Crystal  Symmetry  Method  Remark  Result
CaRuO3  I4/mcm  DFT-PBEsol  -  total spin moment per formula unit 0.36 μB
CeNi2As2  P4/nmm  DFT-r2SCAN  -  magnetic moment 0.00 μB per formula unit
SnNaCsAs2  I-4m2, tetragonal  r2SCAN+rVV10  -  net magnetic moment 0.00 μB per formula unit
VCo2Ge  Fm-3m  DFT-r2SCAN  -  total magnetic moment 3.0 μB/formula unit
ErS2  P4/nmm, tetragonal  DFT-PBEsol  4f moments left out  total magnetic moment 0.00 μB/formula unit
Ti4CrBi2  I4/mcm  DFT-PBE  -  total magnetic moment per formula unit 0.00 μB
gamma′-Co4N  -  DFT-r2SCAN  -  magnetic moment 6.87 μB per formula unit
CrBO4  I-4, tetragonal  r2SCAN+rVV10  another spin order may be lower  total magnetic moment per formula unit 1.00 μB